Simulation summary

Sc4Al2As5Se [P1]; SOGGA; D(E) averaged from about 0.4 eV below to about 0.4 eV above EF: 0.335 states/eV per atom; ΔE_mix vs. C2/m Sc6As5Se and C2/m Al6As5Se: 92.16 meV per atom
Cu3Pt5 [R-3m, #166], neutral missing Cu atom (v_Cu), 32 atoms per supercell; GGA-PBEsol; D(E) averaged from about 0.4 eV below to about 0.4 eV above EF: 0.804 states/eV per atom
La8PtAs3Te4 [R-3m], neutral Te vacancy (site 2 of 2), 32-atom cell; HISS; D(E) averaged from about 0.4 eV below to about 0.4 eV above EF: 0.562 states/eV per atom
In7Pd3 [Im-3m, #229]; TM (remark: doubtful); D(E) averaged from about 0.4 eV below to about 0.4 eV above EF: 0.292 states/eV per atom
ScSbS2 [C2/c]; r²SCAN; D(E) averaged from about 0.4 eV below to about 0.4 eV above EF: 0.152 states/eV per atom; highest zone-center phonon frequency of the computed cell: 355.9 cm-1
Mg5La2Y [C2/m], Hf substituting for Y, 1 in 4; SCAN+rVV10; D(E) averaged from about 0.4 eV below to about 0.4 eV above EF: 0.773 states/eV per atom
post-perovskite IrCaO3; GGA-PBEsol; D(E) averaged from about 0.4 eV below to about 0.4 eV above EF: 0.531 states/eV per atom
Y4AsP2Sb [Cmmm]; GGA-PBEsol; D(E) averaged from about 0.4 eV below to about 0.4 eV above EF: 0.138 states/eV per atom
Sn3Si4C3 [P1, #1]; r2SCAN+SOC; D(E) averaged from about 0.4 eV below to about 0.4 eV above EF: 0.179 states/eV per atom
Ni2AgIn [P-3m1]; r²SCAN; D(E) averaged from about 0.4 eV below to about 0.4 eV above EF: 0.826 states/eV per atom
TiIrP [Pnma], neutral P-on-Ti antisite, 24-atom cell; r²SCAN; D(E) averaged from about 0.4 eV below to about 0.4 eV above EF: 0.374 states/eV per atom
Co17Y2 [R-3m, #166], neutral missing Co atom (v_Co) (10-fold site), 38 atoms per supercell; r²SCAN; D(E) averaged from about 0.4 eV below to about 0.4 eV above EF: 0.902 states/eV per atom; spin polarization near the Fermi level: -67.20 %; total spin magnetic moment of the cell: 55.82 μ_B; maximum spin magnetic moment on a single atom: 1.973 μ_B
Ca2RhGeSn [C2/m, #12], neutral missing Rh atom (v_Rh), 30 atoms per supercell; GGA-PBEsol; D(E) averaged from about 0.4 eV below to about 0.4 eV above EF: 0.505 states/eV per atom
Mo15Ta [Pm-3m, #221], neutral Ta antisite on the Mo site (Ta_Mo) (site 1 of 4), 32 atoms per supercell; r²SCAN; D(E) averaged from about 0.4 eV below to about 0.4 eV above EF: 0.520 states/eV per atom
BaMgZn2Al2 [P-3m1], In substituting for Zn, 1 in 8; r2SCAN+SOC; D(E) averaged from about 0.4 eV below to about 0.4 eV above EF: 0.439 states/eV per atom
Zn5PdSc2 [P2_1/m, #11]; r²SCAN; D(E) averaged from about 0.4 eV below to about 0.4 eV above EF: 0.420 states/eV per atom